Rh2PtS4 (Fd-3m, cubic) by r²SCAN => D(EF) 0.53 per eV per atom